First-principles data

r²SCAN run on LiZn2FeS4 in Pmc21, (120) facet finished: surface energy = 0.44 J/m2
r2SCAN+D3(BJ)-ATM run on YAlCO in R-3m finished: hole mass (harmonic mean over directions) = 0.409 m_e
r2SCAN+rVV10 run on AsTe2 in P21 finished: energy above hull = 48 meV/atom, cohesive energy = 2.65 eV/atom, density = 5.89 g/cm³, formation energy with spin-orbit coupling = 0.043 eV/atom
r2SCAN+rVV10 run on NbSe2/monolayer MoSi2N4 finished: unrelaxed work of separation = 0.305 J/m², spacing = 3.359 Å, work function of the contact = 5.788 eV, change of vacuum level on adding the sheet = -0.378 eV